Calculated properties

Task: estimate the r²SCAN+rVV10 result for La₃TaBi₂Sb₃ in P6₃/mcm.
Answer: ρ 8.96 g/cm3, energy above the convex hull of competing phases 57 meV atom⁻¹, cohesive energy (E_coh) 4.80 eV atom⁻¹ and DOS at EF 0.32 per eV per atom